First-principles data

| compound | space group | case | method | remark | result | observed |
|---|---|---|---|---|---|---|
| LiCu4FeO8 | No. 10 | - | r2SCAN meta-GGA | - | magnetization M 0.00 Bohr magnetons per atom | - |
| Li4Pd2SiAs | No. 115 | - | r2SCAN meta-GGA | - | ΔE_f -0.62 eV/atom | - |
| CaPdSi3 | No. 35 | - | r2SCAN meta-GGA | - | atomic volume 18.5 Å³/atom | - |
| Sr8LaRh | No. 166 | - | DFT (PBE) | - | calculated density 3.10 g/cm3; energy above the convex hull of competing phases 46 meV/atom; cohesive energy (E_coh) 2.38 eV/atom; density of states at the Fermi energy 1.39 per eV per atom | - |
| Tl2TiO3 | No. 62 | - | r2SCAN+rVV10 | - | pressure coefficient of the mean refractive index 44.72 10⁻³ per GPa; max. stress optical coefficient (SOC) 34.96 per TPa; highest AO figure of merit for longitudinal acoustic waves 146.98 10⁻¹⁵ s³/kg; maximum Brillouin figure of merit n⁷p²/(ρv) 2254 10⁻⁹ m² s/kg | - |
| RbTlI2Br2 | No. 107 | - | r2SCAN meta-GGA | - | calculated density 4.56 g/cm3; energy above the convex hull of competing phases 4 meV/atom; cohesive energy (E_coh) 2.33 eV/atom | - |
| manganese metagermanate (MnGeO3) | No. 161 | at 2.5 GPa | PBEsol+U | not the ground state | magnetization M 1.00 Bohr magnetons per atom | - |
| PdRuAs2S2 | No. 4 | - | r2SCAN+rVV10 | - | energy above the convex hull of competing phases 1 meV/atom | - |
| ThCr2Si2-type PrNi2As2 | - | - | r2SCAN meta-GGA | - | ΔE_f -0.87 eV/atom | - |
| CoFeF6 | No. 10 | transition: Néel | r2SCAN+U fit to orders, mean field | - | molecular-field Néel point (fit to ordered spin states) 798 K | - |
| NbWV2O8 | No. 10 | +1.5% uniaxial strain along [100], other dimensions held | DFT (PBE) | - | DOS within ~0.4 eV of E_F 0.489 states/eV per atom; spin polarization P close to the Fermi level 69.78 %; largest atomic spin magnetic moment 1.647 Bohr magnetons; strain-induced change in total energy 1.991 meV/atom; axial stress under uniaxial loading (tensile positive) 4.349 GPa | - |
| chalcostibite copper antimony disulphide | - | - | HSE06 hybrid DFT | - | calculated energy band gap 1.64 eV | band gap = 1.5 eV (direct, p-type) |
| germanium (Ge) | - | +0.75% biaxial strain in the (001) plane | PBEsol on HSE06 bands + spin-orbit coupling | - | electron mobility averaged over all directions at 300 K 6763 cm²/(V s); directionally averaged electron mobility in the plane of the applied strain at T = 300 K 6616 cm²/(V s); μ_e,⊥(300 K) along the strain-plane normal 7057 cm²/(V s); p-type carrier mobility at 300 K (orientational average) 5841 cm²/(V s); μ_p (∥ strained plane, avg., 300 K) 3987 cm²/(V s) | unstrained Ge (diamond cubic, Fd-3m): electron mobility = 0.39 m²/(V s) (298 K), hole mobility = 0.19 m²/(V s) (298 K) |
| Li5BaAu | P4/mmm | - | r2SCAN+rVV10 | - | magnetization M 0.00 Bohr magnetons per atom | - |
| La4Pt2Au | No. 122 | - | DFT (PBEsol) | - | transport spin polarisation P_t (negative for minority spin) 0.0 % | - |
| orthorhombic YMnO3 | Pnma | - | r2SCAN+U | - | magnetization M 0.80 Bohr magnetons per atom | YMnO3 (hexagonal, P63cm): saturation moment per atom = 0.04 μB (in a saturating field, average per Mn over oxygen-deficient strained film on Al2O3 with coexisting ferromagnetic and antiferromagnetic regions, SQUID magnetometry) |